Computed values

HSE06 hybrid DFT predicts that cobalt tin arsenide (Co5SnAs2) [Immm, No. 71] (remark: doubtful) has an atomic volume of 14 Å^3/atom.
PET-OMAD-S (machine-learned potential) predicts that TaRhAu2 intermetallic [P4/mmm, No. 123] (remark: doubtful: it relaxed to a cell whose proportions differ from the given one's by over 8%) has an atomic volume of 16 Å^3/atom.
r2SCAN meta-GGA gives TaFeAl intermetallic [Amm2, No. 38] an atomic volume of 14 Å^3/atom.
DFT (PBEsol) predicts that platinum boride (Pt2B) [Pnnm, No. 58] (pressurized to 8 GPa) has an atomic volume of 13 Å^3/atom.